Simulation summary

crystal	space group	functional	result
Pt2Ir3La	P6/mmm, #191	r2SCAN meta-GGA	unit cell volume (6 atoms) 108.4 Å³
Ta2SbS4	R3m, #160	r2SCAN meta-GGA	unit cell volume (hexagonal axes) 430.3 Å³; number of atoms in the cell 21
Ga4Mn3	R-3m, #166	PET-OMat-S (machine-learned potential)	unit cell volume (hexagonal axes, Z = 3) 309.4 Å³
SrSnO2	R3m	DFT (PBEsol)	unit cell volume (hexagonal axes) 221.6 Å³; number of atoms in the cell 12
YSc2GaN4	Pm	DFT (PBEsol)	unit cell volume (8 atoms) 109.5 Å³
VSnS4	P3m1	PBE+D3(BJ)	unit cell volume (Z = 1) 119.1 Å³
Sn2Ge2Se2STe	Pm, #6	rVV10	unit cell volume 223.4 Å³; number of atoms in the cell 8
CuCeOSe	P4/nmm, #129	DFT (PBE)	unit cell volume (Z = 2) 140.6 Å³